When Sr₆PdP (space group C2/m, No. 12) is calculated with r²SCAN+rVV10, the heat of formation is -0.50 eV/atom.
When CeTeO5 (space group C2/c) is calculated with r²SCAN shifted to the HSE06 gap, the long-wavelength refractive index is 2.06, the optical dielectric constant is 4.25, the n(589 nm) is 2.14, the long-wavelength birefringence is 0.211, the refractive-index anisotropy at 589 nm is 0.253 and the reciprocal dispersive power is 16.
When a vacant S site in CaSb₁₀O₁₀S₆ (space group C2/c, No. 15) (site 8f at 0.2 0.48 0.97, in the growth that favours it most) is calculated with r²SCAN with HSE06 band edges (remark: further charges may be stable; The perfect crystal gains by a distortion that a defect or a carrier set off in another calculation, so it is probably unstable at 0 K, and these numbers are for the undistorted form), the formation energy E_f of the defect with charge +2 for a Fermi level at the top of the valence band is -1.47 eV, the formation energy E_f of the defect with charge +1 for a Fermi level at the top of the valence band is 0.03 eV and the formation energy E_f of the defect with charge 0 for a Fermi level at the top of the valence band is 0.81 eV.
When the GaN/Hf₂Y₂O₇ interface is calculated with r²SCAN with hybrid band edges (remark: a learned potential made the glass; this method failed a lab check: barrier for electrons), the CBO (insulator relative to the semiconductor) is 1.725 eV.
When MnFePt₂ (space group P4/mmm, No. 123) is calculated with r²SCAN, the heat of formation is -0.54 eV/atom.
When a Co substitutional on Ta in a-Ta₂O₅ is calculated with HSE (remark: this method missed its lab check; a learned potential made the glass), the trap level σ over sites (vertical transition 0 → -1, energies from Ev) is 0.66 eV, the trap level σ over sites (vertical transition -1 → -2, energies from Ev) is 0.53 eV, the trap level σ over sites (vertical transition -2 → -3, energies from Ev) is 0.22 eV and the trap level σ over sites (vertical transition -3 → -2, energies from Ev) is 0.19 eV.
When Ti5Ta4Pt (space group P4/mmm) is calculated with EAM (force field) (remark: without LO-TO splitting), the highest optical phonon frequency at Γ is 233 cm^-1.
We ran GGA-PBEsol on Sc₂Ti₂Ni₇Pd₅ (space group I-42m, No. 121) (+3% biaxial strain in the (001) plane) and found that its computed bandgap energy is 0.00 eV.
When NiTiSnSe₃ (space group P2₁/m, No. 11) is calculated with r²SCAN+rVV10, the ε1 at 633 nm is 9.0 and the absorptive part ε2 of the complex permittivity for 633 nm light is 12.
When Zn₄MnS₅ (space group P3m1, No. 156) is calculated with r²SCAN, the electron occupation of the 3d subshell per zinc atom is 10, the VBM-referenced center of mass of the occupied Zn 3d partial DOS is -6.70 eV, the electron occupation of the 3d subshell per manganese atom is 5.3, the VBM-referenced center of mass of the occupied Mn 3d partial DOS is -2.57 eV, the electron occupation of the 3p subshell per sulfur atom is 5.2 and the VBM-referenced center of mass of the occupied S 3p partial DOS is -3.16 eV.
When the (130) face of Freon 116 (space group C2/m, No. 12) is calculated with r²SCAN+rVV10, the surface energy γ is 0.10 J/m^2.
When V₂Ru₃Ir₃ (space group P-6m2, No. 187) is calculated with r²SCAN, the EFG Vzz (Ru) is -3.09 ×10²¹ V/m², the unsigned quadrupole coupling constant (QCC) of Ru is 34.4 MHz and the highest nuclear quadrupole resonance frequency of ruthenium is 10.2 MHz.